{"formula": "X1-holmium monosilicate", "xc": "r2SCAN", "unit-cell volume (32 atoms) [Å³]": 392.6, "volume per atom [Å³]": 12.27}
{"formula": "CoPd6Al", "sg": "P4/mmm", "xc": "PET-OMat-S (machine-learned potential)", "remark": "not the ground state", "unit cell volume [Å³]": 117.1, "number of atoms in the cell": 8}
{"formula": "MnFe2Si (manganese iron silicide)", "sg": "Fm-3m", "xc": "PBEsol", "conventional cell volume (Z = 4) [Å³]": 168.3}
{"formula": "MgAl2S4", "sg": "I-4", "xc": "r2SCAN", "conventional cell volume [Å³]": 310.0, "number of atoms in the cell": 14}
{"formula": "CeYLu2O6 (cerium yttrium lutetium oxide)", "sg": "R32", "xc": "PBEsol", "conventional cell volume (hexagonal axes, Z = 3) [Å³]": 413.1, "volume per atom [Å³]": 13.77}
{"formula": "LiSO3F (lithium fluorosulfonate)", "sg": "C2/m", "xc": "HSE06+D3(BJ)", "unit cell volume (Z = 4) [Å³]": 301.5}
{"formula": "Y2TeH4", "sg": "R-3m", "xc": "r2SCAN", "volume of the conventional unit cell (hexagonal axes, 21 atoms) [Å³]": 290.5, "volume per atom [Å³]": 13.84}
{"formula": "intermetallic Pd16BeBi7", "sg": "P-1", "xc": "PBEsol", "unit cell volume (Z = 1) [Å³]": 421.4}
{"formula": "Li5CaLaTe2", "sg": "P4/nmm", "xc": "r2SCAN", "cell volume V [Å³]": 473.9, "number of formula units Z": 2}
{"formula": "HfSiO4 (hafnium silicate)", "sg": "Cmmm", "xc": "PBE", "cell volume V [Å³]": 124.3, "number of atoms in the cell": 12, "volume per atom [Å³]": 10.36}
{"formula": "CuCrF8", "sg": "P-1", "xc": "r2SCAN+U+rVV10", "volume of the conventional unit cell [Å³]": 251.6, "number of formula units Z": 2}
{"formula": "CoFe2SnO6", "sg": "R3", "xc": "r2SCAN+U", "conventional cell volume (hexagonal axes) [Å³]": 323.1, "number of formula units Z": 3}
{"formula": "intermetallic CoPd3Ni3", "sg": "R3m", "xc": "r2SCAN", "cell volume V (hexagonal axes, Z = 3) [Å³]": 267.0}
{"formula": "Sr2AlTaO6 (strontium aluminum tantalate)", "sg": "P4/mmm", "xc": "r2SCAN", "unit-cell volume (Z = 1) [Å³]": 120.8}
{"formula": "Cd3SnS2Se2", "sg": "P3m1", "xc": "PBEsol+U", "volume of the unit cell (8 atoms) [Å³]": 226.0}
{"formula": "InGaAlN3", "sg": "Imm2", "xc": "MACE-MPA-0 (machine-learned potential)", "unit-cell volume [Å³]": 150.6, "number of formula units Z": 2}
{"formula": "V3NP", "sg": "I4/mcm", "xc": "r2SCAN", "unit-cell volume [Å³]": 226.6, "number of formula units Z": 4, "volume per atom [Å³]": 11.33}
{"formula": "CoH6C4O6", "sg": "P2_1/c", "xc": "r2SCAN+rVV10", "cell volume (Z = 2) [Å³]": 292.7, "volume per atom [Å³]": 8.610}
{"formula": "CaBi(PO4)Cl2", "sg": "P-1", "xc": "r2SCAN+rVV10", "volume of the unit cell [Å³]": 323.1, "number of atoms in the cell": 18, "volume per atom [Å³]": 17.95}
{"formula": "PmYU2P4", "sg": "P2/m", "xc": "r2SCAN", "volume of the unit cell [Å³]": 187.5, "number of formula units Z": 1, "volume per atom [Å³]": 23.44}
{"formula": "KMg2BO3Br2", "sg": "R32", "xc": "MS1", "unit cell volume (hexagonal axes, 27 atoms) [Å³]": 634.6}
{"formula": "intermetallic Zr6OsNi", "sg": "I4/mmm", "xc": "PBEsol", "conventional cell volume (16 atoms) [Å³]": 309.1}
{"formula": "Ag2Cu2BiSb (silver copper bismuth antimonide)", "sg": "P-4m2", "xc": "HISS", "unit-cell volume (Z = 1) [Å³]": 122.3, "volume per atom [Å³]": 20.38}
{"formula": "Na2HgSiS3Se", "sg": "Cm", "xc": "PBEsol", "unit-cell volume [Å³]": 367.2, "number of formula units Z": 2}
{"formula": "intermetallic Ta2CuPtAl4", "sg": "Cmmm", "xc": "PBE", "volume of the unit cell [Å³]": 254.4, "number of atoms in the cell": 16}
{"formula": "BaSrZr2O6 (barium strontium zirconium oxide)", "sg": "P4/mmm", "xc": "r2SCAN", "unit cell volume [Å³]": 145.9, "number of formula units Z": 1}
{"formula": "ZnSn(BO3)2", "sg": "R-3", "xc": "HSE06", "volume of the conventional unit cell (hexagonal axes) [Å³]": 290.1, "number of atoms in the cell": 30}
{"formula": "Ga8Sn3O16 (gallium tin oxide)", "sg": "P-3m1", "xc": "r2SCAN", "conventional cell volume (Z = 1) [Å³]": 365.6, "volume per atom [Å³]": 13.54}
{"formula": "MgPb4Zn2Te7", "sg": "Imm2", "xc": "r2SCAN", "unit cell volume (Z = 2) [Å³]": 1096}
{"formula": "Nb5Si3", "sg": "I4/mcm", "xc": "PBEsol", "unit-cell volume (Z = 4) [Å³]": 506.6}
{"formula": "ScOCl (scandium oxychloride)", "sg": "R-3m", "xc": "vdW-DF3-opt2", "conventional cell volume (hexagonal axes, Z = 6) [Å³]": 291.2}
{"formula": "Li7Mg2Ga7O16", "sg": "P2/m", "xc": "r2SCAN", "volume of the unit cell (Z = 1) [Å³]": 283.2}